Simulation summary

formula & space group & system & theory & remark & result \\
\hline
AlNb & Fd-3m, No. 227 & with the lattice vectors of WAl & vdW-DF2 & - & frequency of the lowest Γ-point optical mode (negative values denote imaginary frequencies) 216.8 cm^-1 \\
Co2PdCu2 & C2/m & - & PET-OMat-S (machine-learned potential) & - & frequency of the lowest Γ-point optical mode (negative values denote imaginary frequencies) 115.8 cm^-1 \\
TiNb3C2N2 & I4/mmm & - & PET-MAD-S 1.6 (machine-learned potential) & - & frequency of the lowest Γ-point optical mode (negative values denote imaginary frequencies) 57.60 cm^-1 \\
Mg$_{2}$NaKP$_{2}$ & P4mm, No. 99 & - & DFT (PBEsol) & - & frequency of the lowest Γ-point optical mode (negative values denote imaginary frequencies) 92.06 cm^-1; average ε$_{∞}$ 6.672; direction-averaged n(0) 2.583 \\
Ga5Al2P3Sb4 & R3m & at 3 GPa & DFT (r2SCAN) & - & frequency of the lowest Γ-point optical mode (negative values denote imaginary frequencies) 30.69 cm^-1 \\
TiO$_{2}$ & I-4, No. 82 & with the lattice vectors of GeO$_{2}$ & DFT (PBEsol) & - & frequency of the lowest Γ-point optical mode (negative values denote imaginary frequencies) 29.49 cm^-1 \\
SrCs$_{2}$F$_{4}$ & I4/mmm, No. 139 & external pressure of 4 GPa & hybrid DFT (HSE06) & - & frequency of the lowest Γ-point optical mode (negative values denote imaginary frequencies) 43.12 cm^-1 \\
ZnLuPO & R-3m, No. 166 & -2.4% [1-100] uniaxial strain, lateral dimensions fixed & DFT (PBEsol) & - & frequency of the lowest Γ-point optical mode (negative values denote imaginary frequencies) 81.90 cm^-1 \\
AlPdF$_{6}$ & C2/m, No. 12 & - & vdW-DF-cx & - & frequency of the lowest Γ-point optical mode (negative values denote imaginary frequencies) 88.72 cm^-1 \\
ZnPd2In & P4/mmm & - & SevenNet-0 (machine-learned potential) & - & frequency of the lowest Γ-point optical mode (negative values denote imaginary frequencies) 65.63 cm^-1 \\
In$_{6}$Mg$_{2}$N & Fm-3m, No. 225 & - & PET-MAD-S 1.6 (machine-learned potential) & - & frequency of the lowest Γ-point optical mode (negative values denote imaginary frequencies) -64.57 cm^-1 \\
Cr$_{3}$Sr$_{2}$As$_{2}$O$_{2}$ & I-4m2, No. 119 & biaxially strained by -3% in the (001) plane & DFT (r2SCAN) & - & frequency of the lowest Γ-point optical mode (negative values denote imaginary frequencies) 28.42 cm^-1 \\
Ga$_{2}$TeS & R3m, No. 160 & - & DFT (PBEsol) & - & frequency of the lowest Γ-point optical mode (negative values denote imaginary frequencies) 80.05 cm^-1 \\
SrCaBi4O8 & Cm & +2.4% biaxial strain in the (100) plane & r2SCAN+D3(BJ) & - & frequency of the lowest Γ-point optical mode (negative values denote imaginary frequencies) 33.22 cm^-1 \\
AlIn$_{4}$AsSb$_{4}$ & R3m, No. 160 & - & PET-MAD-S 1.6 (machine-learned potential) & - & frequency of the lowest Γ-point optical mode (negative values denote imaginary frequencies) 28.59 cm^-1 \\
ZnRh$_{2}$Ba$_{2}$ & R-3m, No. 166 & - & hybrid DFT (HSE06) & - & frequency of the lowest Γ-point optical mode (negative values denote imaginary frequencies) 24.33 cm^-1 \\
Au$_{3}$Rb$_{2}$Cs & P4/mmm, No. 123 & - & DFT (PBEsol) & - & frequency of the lowest Γ-point optical mode (negative values denote imaginary frequencies) 29.97 cm^-1 \\
Au$_{2}$CaGeS$_{4}$ & I222, No. 23 & with the lattice vectors of CaAg$_{2}$GeS$_{4}$ & hybrid DFT (HSE06) & - & frequency of the lowest Γ-point optical mode (negative values denote imaginary frequencies) 19.14 cm^-1 \\
ZnCaSrAs$_{2}$ & Cmc2$_{1}$, No. 36 & - & hybrid DFT (HSE06) & - & frequency of the lowest Γ-point optical mode (negative values denote imaginary frequencies) 78.09 cm^-1 \\
Ni2Co3Pd2 & C2/m & - & MACE-MPA-0 (machine-learned potential) & - & frequency of the lowest Γ-point optical mode (negative values denote imaginary frequencies) 122.8 cm^-1 \\
Zn$_{2}$CdSeTe$_{2}$ & P2, No. 3 & uniaxial [010] strain of +1.2% & DFT-LDA & - & frequency of the lowest Γ-point optical mode (negative values denote imaginary frequencies) 18.79 cm^-1 \\
HgMn$_{2}$SeTe$_{2}$ & Cm, No. 8 & - & DFT (PBEsol) & not the ground state & frequency of the lowest Γ-point optical mode (negative values denote imaginary frequencies) 29.30 cm^-1 \\
CdMgSSe & R3m, No. 160 & biaxially strained by -1.5% in the (0001) plane & DFT (PBEsol) & - & frequency of the lowest Γ-point optical mode (negative values denote imaginary frequencies) 51.88 cm^-1; directionally averaged lattice thermal conductivity κ$_{L}$ at 300 K 7.653 W/mK; phonon thermal conductivity perpendicular to the c-axis at 300 K 8.216 W/mK; lattice thermal conductivity parallel to c (300 K) 6.527 W/mK; lattice thermal conductivity (κ$_{xx}$ + κ$_{yy}$ + κ$_{zz}$)/3 at 300 K with one isotope per element 7.851 W/mK \\
GeBi$_{2}$STe$_{3}$ & R3m, No. 160 & - & r2SCAN+rVV10 & - & frequency of the lowest Γ-point optical mode (negative values denote imaginary frequencies) 31.24 cm^-1 \\